Simulation summary

Q: What does r2SCAN give for CrBe4C3 in R-3m?
A: The formation energy is -0.15 eV/atom.

Q: What does PBEsol give for intermetallic TiAg3 in P4/mmm?
A: The formation energy is 0.02 eV/atom.

Task: estimate the r2SCAN result for barium strontium titanium nitride (BaSrTi2N4) in P4mm.
Answer: formation energy -1.55 eV/atom

Q: What does r2SCAN give for manganese silver oxide (MnAg7O2) in C2/m?
A: The formation energy is -0.57 eV/atom.

Task: estimate the r2SCAN+U result for cesium zinc nickel fluoride (CsZnNiF6) in Imma.
Answer: formation energy -2.46 eV/atom

Task: estimate the r2SCAN result for niobium sulfide (Nb9S) in Amm2.
Answer: formation energy -0.21 eV/atom

Q: What does r2SCAN give for strontium thiocyanate in P-4m2?
A: The formation energy is -0.49 eV/atom.

Q: What does r2SCAN give for Bi2ZnO4 in I222?
A: The formation energy is -1.29 eV/atom.

Q: What does r2SCAN give for Si4As2S11 in C2?
A: The formation energy is -0.56 eV/atom.

Task: estimate the r2SCAN result for Li3Cu2Ag4Ga3 in I4/mmm.
Answer: formation energy -0.19 eV/atom

Task: estimate the r2SCAN result for vanadium beryllium carbide (VBe4C3) in R-3m.
Answer: formation energy -0.33 eV/atom

Task: estimate the r2SCAN result for β-tin germanium.
Answer: formation energy 0.36 eV/atom

Q: What does PBE give for tungsten beryllium boride (WBeB) in P-6m2 (no spin)?
A: The formation energy is -0.28 eV/atom.

Q: What does r2SCAN give for lanthanum chromium germanide (LaCrGe3) in P6_3/mmc?
A: The formation energy is -0.50 eV/atom.

Task: estimate the PBEsol result for Be(OH)F in Cc.
Answer: formation energy -2.35 eV/atom

Task: estimate the r2SCAN result for iron manganese antimonide (Fe2MnSb) in Fm-3m.
Answer: formation energy 0.17 eV/atom

Q: What does PBE give for KZrS2 in P63/mmc?
A: The formation energy is -1.51 eV/atom.

Task: estimate the SevenNet-0 (machine-learned potential) result for yttrium ruthenium silicide (YRu2Si2) in I4/mmm.
Answer: formation energy -0.93 eV/atom

Task: estimate the r2SCAN+rVV10 result for barium calcium lanthanum selenide (Ba3CaLa8Se16) in P-4.
Answer: formation energy -2.37 eV/atom

Task: estimate the r2SCAN+U result for K3Ni2F8 in Pmma.
Answer: formation energy -2.59 eV/atom

Task: estimate the PBE result for strontium manganese silicide (SrMnSi) in P4/nmm.
Answer: formation energy -0.29 eV/atom

Q: What does vdW-DF3-opt2 give for zirconium tritelluride in P2_1/m?
A: The formation energy is -0.72 eV/atom.

Task: estimate the r2SCAN result for Hf2BC in Cmcm.
Answer: formation energy -0.94 eV/atom

Task: estimate the r2SCAN result for Li2GeMoO6 in R3.
Answer: formation energy -2.06 eV/atom